First-principles data

Task: estimate the DFT-HSE06 result for a (10$\bar{1}$0)-cut slab of CuZr$_{6}$As$_{2}$ (thickness ≈ 13 Å, indices referred to the ordered cell, Nb substituted for the outermost Zr).
Answer: calculated band gap 0.00 eV

Q: What does DFT-HSE06 give for the point defect $\mathrm{Ta_{La}}$ in melt-quenched amorphous LaAlO$_{3}$ (mean value for the sites sampled) (remark: this method missed its lab check; a learned potential made the glass; only 1 of 6 sites gave a value)?
A: The vertical level above valence band (charge 0 to -1) is 5.65 eV and the vertical level below conduction band (charge 0 to -1) is -0.35 eV.

Task: estimate the PBEsol+DMFT result for TiPd [P21/m].
Answer: largest lasting moment of a d shell in the paramagnet 0.287 μB, largest instantaneous moment of a d shell 1.674 μB and mass enhancement of the quasiparticles 1.258

Q: What does DFT-r2SCAN give for Zn$_{3}$Ag$_{2}$Cu [Cmmm]?
A: The absorption of a small sphere in water (400 to 700 nm) is 23 μm²/μm³ and the absorption of a small sphere in water (700 to 1350 nm) is 0.78 μm²/μm³.

Q: What does r²SCAN+rVV10 give for C$_{7}$H$_{9}$AgF$_{4}$O$_{4}$S$_{2}$ [P$\bar{1}$]?
A: The shear modulus is 5.9 GPa, the Young's modulus is 15.9 GPa, the Poisson ratio is 0.35, the density is 2.35 g/cm³, the hydrostatic bulk modulus is 16.8 GPa and the universal anisotropy index is 2.8.

Q: What does DFT-r2SCAN give for Ga$_{2}$NiNb$_{6}$ [P$\bar{6}$2m]?
A: The formation energy is -0.26 eV per atom.

Q: What does r²SCAN + SOC give for hole transport in Engel's salt (KMgH$_{9}$C$_{2}$O$_{10}$) (remark: The holes are so heavy that they may hop rather than move in bands, which the calculation assumes)?
A: The highest power factor over relaxation time (300 K) is 4.4 ×10¹⁰ W/(m K² s), the highest power factor over relaxation time (600 K) is 2.8 ×10¹⁰ W/(m K² s) and the highest power factor over relaxation time (900 K) is 2.2 ×10¹⁰ W/(m K² s).

Q: What does r²SCAN+U give for MoCrGa$_{2}$O$_{6}$ [C2/c] (temperature: 300 K)?
A: The frequency below which heat is carried (50%) is 69 cm-1 and the frequency below which heat is carried (90%) is 156 cm-1.

Q: What does spin-polarised G0W0 from r²SCAN give for BaSr3Bi2Fe2O12 [P1] (start: r²SCAN)?
A: The margin from the conduction edge up to the lowest empty d level by G0W0 from r2SCAN is 0.15 eV.

Task: estimate the PBEsol+DMFT result for VNbN$_{2}$ [Imm2] (-1.2% axial strain in the [001] direction).
Answer: largest lasting moment of a d shell in the paramagnet 0.081 μB, largest instantaneous moment of a d shell 1.666 μB and mass enhancement of the quasiparticles 1.192

Task: estimate the DFT-r2SCAN result for a (31$\bar{1}$)-oriented surface of V$_{2}$Zr$_{2}$C$_{3}$ [C2/m] (outermost layer V, subsurface Zr$_{2}$C$_{3}$).
Answer: work function 3.84 eV

Q: What does r²SCAN+rVV10 give for MgSe [P6$_{3}$/m]?
A: The bulk over shear modulus is 3.62, the longitudinal sound speed is 4.33 km/s, the transverse sound speed is 1.95 km/s, the mean sound speed is 2.19 km/s, the Debye temperature is 207 K and the minimum lattice thermal conductivity is 0.46 W/(m K).

Task: estimate the r²SCAN with HSE06 band edges result for the point defect $\mathrm{Bi_{i}}$ in Bi$_{2}$Si$_{3}$O$_{9}$ [P6$_{3}$/m] (at the defect's most favorable μ limit) (remark: further charges may be stable).
Answer: formation energy with Fermi level at valence band top (charge -3) 19.17 eV

Q: What does DFT-r2SCAN give for Na2Au2Zn [Immm]?
A: The absorption of a small sphere in water (400 to 700 nm) is 24 μm²/μm³ and the absorption of a small sphere in water (700 to 1350 nm) is 12 μm²/μm³.

Q: What does DFT-r2SCAN give for AuNa$_{5}$O$_{2}$Se [P4/mmm]?
A: The mean electron effective mass is 0.85 electron masses.

Task: estimate the r²SCAN + SOC result for hole transport in Hf$_{3}$N$_{4}$ [C2/m] (remark: The undoped crystal's own electrons and holes change the coefficient by 10 μV/K or more up to 10¹⁸ per cm³ at 900 K, and the second set's often at heavier doping and lower temperature too. Those values hang on the gap, and on giving electrons and holes the same relaxation time. r2SCAN usually makes a gap too narrow. HSE06 gives these bands a gap of 1.88 eV).
Answer: Seebeck coefficient at 600 K (doping 1e+18 per cm³) 686 μV/K, Seebeck coefficient at 600 K (doping 1e+19 per cm³) 488 μV/K, Seebeck coefficient at 600 K (doping 1e+20 per cm³) 293 μV/K and Seebeck coefficient at 600 K (doping 1e+21 per cm³) 125 μV/K

Q: What does DFT-r2SCAN give for a (310)-oriented surface of Al$_{4}$ZnNb$_{10}$ [P4$_{2}$/mnm]?
A: The surface energy is 2.39 J/m².

Q: What does DFT-r2SCAN give for a (001)-oriented surface of RhLa [Cmcm] (outermost layer RhLa, subsurface RhLa)?
A: The outer atoms move out from slab middle (La) is -0.02 Å and the outer atoms move out from slab middle (Rh) is -0.14 Å.

In the lab, Nb2Ca2O7 (phase not stated) shows a band gap of 4.3 eV (powder).
Q: What does DFT-HSE06 give for cubic pyrochlore Nb$_{2}$Ca$_{2}$O$_{7}$?
A: The calculated band gap is 2.93 eV.

Task: estimate the DFT-r2SCAN result for the point defect $\mathrm{Fe_{Co}}$ in Al$_{5}$CoY [P4/mmm] (with 25% iron).
Answer: lattice constant a 4.182 Å, lattice constant c 6.845 Å, mean distance from the doped site to its 8 nearest neighbours 2.440 Å and change in volume per atom 0.223 %

Task: estimate the DFT-HSE06 result for AlZn$_{2}$AgSe$_{4}$ [I$\bar{4}$].
Answer: formation energy -0.80 eV per atom

Task: estimate the DFT-r2SCAN result for PbLiNaGeBr$_{6}$ [R3].
Answer: volume 31.2 Å³ per atom

Task: estimate the DFT-HSE06 result for InSc$_{2}$AgTe$_{4}$ [Cmcm].
Answer: calculated band gap 0.20 eV

Task: estimate the DFT-HSE06 result for K$_{2}$TeClF$_{5}$ [P2$_{1}$/c].
Answer: calculated least direct gap 6.08 eV, calculated band gap with spin-orbit coupling 5.93 eV and calculated least direct gap with spin-orbit coupling 5.93 eV

Task: estimate the DFT-r2SCAN result for the rubidium titanium fluoride RbTiF₅ [Imma].
Answer: energy above hull 29 meV/atom, cohesive energy 4.97 eV/atom and density 3.11 g/cm³

Q: What does DFT-r2SCAN give for Al$_{3}$AgZr$_{12}$ [P4/mmm]?
A: The volume is 21.0 Å³ per atom.

Q: What does DFT-r2SCAN give for YSc2Ru2 [P4/mbm]?
A: The mean interband ε2 from 800 to 2500 nm is 40.

Q: What does r²SCAN+rVV10 give for NaZn$_{2}$(SO$_{3}$)$_{2}$(OH)·H$_{2}$O [P$\bar{1}$]?
A: The electrons per atom (filled shells, Zn 3d) is 10, the band centre from the valence band top (filled shells, Zn 3d) is -4.42 eV, the electrons per atom (filled shells, H 1s) is 0.3, the band centre from the valence band top (filled shells, H 1s) is -7.52 eV, the electrons per atom (filled shells, S 3p) is 2.1 and the band centre from the valence band top (filled shells, S 3p) is -5.31 eV.

Q: What does DFT-r2SCAN give for Pt$_{3}$CoLa$_{2}$As$_{4}$ [P$\bar{4}$m2]?
A: The field gradient Vzz (La) is -0.49 ×10²¹ V/m², the field gradient's asymmetry (La) is 0.46, the quadrupole coupling size (La) is 2.44 MHz, the highest NQR line (La) is 0.512 MHz, the field gradient Vzz (Co) is -5.09 ×10²¹ V/m² and the field gradient's asymmetry (Co) is 0.00.

Q: What does DFT-r2SCAN give for SnZnRh [P4/nmm]?
A: The volume is 16.8 Å³ per atom.

Q: What does r²SCAN+rVV10 give for LaAsOSe$_{2}$ [P4/nmm]?
A: The energy above hull is 62 meV/atom, the cohesive energy is 4.84 eV/atom and the density is 5.83 g/cm³.

Q: What does r²SCAN+rVV10 give for InLa$_{6}$Te$_{5}$ [C2/m]?
A: The electrons per atom (filled shells, La 5d) is 2.1, the band centre from the Fermi level (filled shells, La 5d) is -2.72 eV, the electrons per atom (filled shells, La 4f) is 0.2, the band centre from the Fermi level (filled shells, La 4f) is -1.98 eV, the electrons per atom (filled shells, In 5s) is 1.2 and the band centre from the Fermi level (filled shells, In 5s) is -5.14 eV.